Simulation summary

We ran DFT (PBEsol) on cubic Sc3LaP4 [Pm-3m, no. 221] and found that its mean linear expansion coefficient α at 300 K is 10.88 ppm/°C, its macroscopic Grüneisen parameter at 300 K is 1.573, its Cp(300 K) is 184.24 J/(mol K) and its S(298.15 K) is 216.32 J/(mol K).